{"compound": "K3Tl3CdF8", "space_group": "No. 166", "method": "r2SCAN", "electron eff. mass (ab plane) [m_e]": 0.47, "electron effective mass me* along the c direction [m_e]": 4.8}
{"compound": "C14H12Br2N2Pb", "space_group": "No. 15", "method": "r²SCAN+rVV10", "electron effective mass me* along the c direction [m_e]": 8.3}
{"compound": "LiFeW2O8", "space_group": "C2/c", "method": "r²SCAN+U", "conduction-band effective mass at 16° from the a axis [m_e]": 23, "effective mass of electrons along the crystallographic b axis [m_e]": 42}
{"compound": "C5H4N4O", "space_group": "No. 15", "method": "r²SCAN+rVV10", "electron effective mass me* along the c direction [m_e]": 1.2, "effective mass of electrons along the crystallographic b axis [m_e]": 3.2, "me* (⊥ bc) [m_e]": 9.4}
{"compound": "NpHS", "space_group": "P-6m2", "method": "r2SCAN", "electron eff. mass (ab plane) [m_e]": 0.59, "electron effective mass me* along the c direction [m_e]": 0.18}
{"compound": "La3WO6(BO3)", "space_group": "No. 173", "method": "r2SCAN", "electron eff. mass (ab plane) [m_e]": 7.7, "electron effective mass me* along the c direction [m_e]": 3.0}
{"compound": "Hg7P4Br6", "space_group": "P21/c", "method": "r²SCAN+rVV10", "electron effective mass at 12° from c* [m_e]": 0.30, "conduction-band effective mass at 12° from the a axis [m_e]": 0.36, "effective mass of electrons along the crystallographic b axis [m_e]": 0.39}
{"compound": "MnTiSnO6", "space_group": "No. 102", "method": "r²SCAN+U", "electron eff. mass (ab plane) [m_e]": 0.89, "electron effective mass me* along the c direction [m_e]": 3.0}
{"compound": "Cs3O(NO2)", "space_group": "I4cm", "method": "r2SCAN", "electron eff. mass (ab plane) [m_e]": 16, "electron effective mass me* along the c direction [m_e]": 31}
{"compound": "Li2SeO3", "space_group": "No. 2", "method": "r²SCAN+rVV10", "electron mass 24° off the [1−11] direction [m_e]": 0.69, "electron mass 12° off the [110] direction [m_e]": 1.7, "electron mass 7° off the [1−1−1] direction [m_e]": 3.0}
{"compound": "RbBaMnO4", "space_group": "No. 62", "method": "r²SCAN+U", "effective mass of electrons along the crystallographic b axis [m_e]": 1.6, "electron effective mass me* along the c direction [m_e]": 8.3, "conduction-band effective mass along a [m_e]": 24}
{"compound": "C8H7ClO3", "space_group": "No. 4", "method": "r²SCAN+rVV10", "effective mass of electrons along the crystallographic b axis [m_e]": 11, "conduction-band effective mass at 3° from the a axis [m_e]": 30}